Calculated properties

We ran r2SCAN+U on ZnV2O4 (P1) and found that its CBM effective mass is 8.00 m₀.